Cs2V4O9 (I-42d), u: 7.8, double counting: following, bands: r2scan, kelvin: 600 by r²SCAN+DMFT at 600 K with U = 7.8 eV -> proportion of states on the magnetic ions at the poorer edge of the DMFT band gap, defined as 0 if the gap is absent or set by a broad band 85 %
Ga5AuTi6 (Immm) by r²SCAN+DMFT at 600 K with a fixed double counting -> proportion of states on the magnetic ions at the poorer edge of the DMFT band gap, defined as 0 if the gap is absent or set by a broad band 0.00 %
Sr2La3Cr2Ti2N10 (I4/mmm), double counting: fixed, bands: pbesol, kelvin: 600 by PBEsol+DMFT at 600 K with a fixed double counting -> proportion of states on the magnetic ions at the poorer edge of the DMFT band gap, defined as 0 if the gap is absent or set by a broad band 0.00 %
RuGaO4 (Cmmm), double counting: following, bands: r2scan, kelvin: 600 by r²SCAN+DMFT at 600 K -> proportion of states on the magnetic ions at the poorer edge of the DMFT band gap, defined as 0 if the gap is absent or set by a broad band 51 %